Computed values

formula, functional, depth of the self-trapped electron's level [eV], electron self-trapping energy [eV], depth of the level of an electron self-trapped on Ti [eV]
rutile TiO2, r2SCAN meta-GGA, 0.72, 0.10, 0.72